Calculated properties

r²SCAN+rVV10 run on AcPdScTe3 (P21/m) finished: average Bader volume per Pd atom = 20.8 Å3, average Bader volume per Sc atom = 11.7 Å3, average Bader volume per Ac atom = 26.1 Å3, average Bader volume per Te atom = 36.9 Å3
r²SCAN+rVV10 run on As₃Ba₃NbO (Pnma) finished: occupation n_5p per Ba atom = 6.0, occupied Ba 5p band center relative to the valence band maximum = -12.86 eV, occupation n_4d per Nb atom = 3.7, occupied Nb 4d band center relative to the valence band maximum = -2.55 eV, occupation n_4s per As atom = 1.7, occupied As 4s band center relative to the valence band maximum = -9.33 eV
HSE run on Sn5Ge4Pb3 (P3m1) finished: calculated E_g = 0.00 eV
r²SCAN+rVV10 with HSE06 band edges run on hafnium triselenide (HfSe₃) (P2₁/m), N(Se), Wyck. 2e, frac. coords [0.61, 0.25, 0.83] finished: ZPL position for electron capture by a center of charge 0 = 0.56 eV, reorganization energy for electron capture by the q = 0 defect = 0.38 eV, average vibrational quantum for electron capture by a centre of charge 0 = 36 meV, lower limit of the Huang-Rhys parameter for electron capture at q = 0 = 10.7, classical barrier height E_b for radiationless electron capture at defect charge 0 = 0.02 eV
r²SCAN+rVV10 run on EuSc₂Te₄ (P2/m) finished: abs(m_spin) on Eu (SOC) = 6.80 μB, total spin magnetic moment with spin-orbit coupling = 6.95 μB per formula unit
r²SCAN run on Ag₆Au₆Sr (Immm) finished: reflectance at 450 nm = 52 %, reflectance at 550 nm = 73 %, reflectance at 633 nm = 79 %, reflectance at 650 nm = 79 %
HSE run on AsGa₃InSb₃ (Cm), under 6 GPa pressure finished: average volume per atom = 21.4 Å^3/atom
r²SCAN+rVV10 with HSE06 band edges run on Mg₂Na₁₄Te₉ (P3̄), V(Te), 1a site at x = 0, y = 0, z = 0, growth conditions giving the lowest defect formation energy (remark: further charges may be stable) finished: formation energy in the +2 charge state with the Fermi level at the valence band maximum = -1.68 eV, formation energy in the +1 charge state with the Fermi level at the valence band maximum = -0.13 eV, formation energy in the 0 charge state with the Fermi level at the valence band maximum = 2.13 eV